Calculated properties

Within DFT-r2SCAN, potassium zirconium fluoride (K₂ZrF₆) (space group Cmcm, No. 63) is found to have a mean Bader basin volume (K) of 18.2 Å³, a mean Bader basin volume (Zr) of 9.3 Å³ and a mean Bader basin volume (F) of 14.0 Å³. chalcopyrite copper thiogallate (space group I4̄2d, No. 122) was studied in DFT-r2SCAN, where its electrons per atom (filled shells, Cu 3d) equals 9.8, its band centre from the valence band top (filled shells, Cu 3d) equals -1.81 eV, its electrons per atom (filled shells, Ga 4s) equals 1.0, its band centre from the valence band top (filled shells, Ga 4s) equals -8.64 eV, its electrons per atom (filled shells, Ga 4p) equals 1.7 and its electrons per atom (filled shells, S 3p) equals 4.7. Within DFT-r2SCAN, VCo2Si (space group Fm-3m) is found to have a calculated band gap of 0.00 eV. Within DFT-PBEsol, CsScTe₂ (space group P6₃/mmc, No. 194) is found to have a hole mass (harmonic mean over directions) of 0.327 m_e, a shear modulus (Hill average) of 18.49 GPa, a Young's modulus (Hill average) of 46.50 GPa, an elastic constant C11 of 51.19 GPa and an elastic constant C12 of 19.94 GPa. Within r2SCAN+U shifted to the HSE06 gap, BaYFe₂O₅ (space group Pmma, No. 51) is found to have a refractive index at 589 nm (along a) of 2.33, a refractive index at 589 nm (along b) of 2.28 and a refractive index at 589 nm (along c) of 2.23. Cu₅Au₆Sb (space group P2/m, No. 10) was studied in DFT-r2SCAN, where its absorption of a small sphere in water (400 to 700 nm) equals 22 μm²/μm³ and its absorption of a small sphere in water (700 to 1350 nm) equals 2.7 μm²/μm³. Within DFT-HSE06, ordered Cs₀.₅Rb₀.₅Li₂P (space group Pmm2, No. 25) is found to have a calculated band gap of 1.49 eV. Within r2SCAN+U+rVV10, ZnNi2O3(O2) (space group Pmmn) is found to have a largest spin moment within a sphere of 1.38 μB and a best other order less best altermagnet of -236 meV per magnetic atom.